DFT results

## orthorhombic BaZnS2 in Pnma
r²SCAN results
unit cell volume (16 atoms): 397.9 Å³